Computed values

- ordered VTe1.5Se0.5 (C2/m): r2SCAN+rVV10 vanadium 3d occupation number per atom 3.9, V 3d-band center vs. E_F (occupied states) -1.91 eV, tellurium 5s occupation number per atom 1.9, Te 5s-band center vs. E_F (occupied states) -11.18 eV, tellurium 5p occupation number per atom 4.3, Te 5p-band center vs. E_F (occupied states) -2.82 eV
- ordered Sn0.5Ge0.5O (Pc), +1% biaxial strain in the (010) plane: DD-RSH-CAM theoretical E_g 2.68 eV